Task: estimate the GGA-PBE result for NaTaO3 [R-3].
Answer: cell volume (hexagonal axes, 30 atoms) 400.9 Å³ and volume per atom 13.36 Å³

Task: estimate the r²SCAN result for CuSiNS [P6_3mc].
Answer: unit cell volume 156.1 Å³ and number of atoms in the cell 8

Q: What does GGA-PBEsol give for Ca4TiSiO8 [Cmmm]?
A: The unit cell volume (28 atoms) is 317.5 Å³ and the volume per atom is 11.34 Å³.

Q: What does r2SCAN+U give for NaPb2Mn2V3O12 [I-42d]?
A: The volume of the conventional unit cell (Z = 8) is 2118 Å³.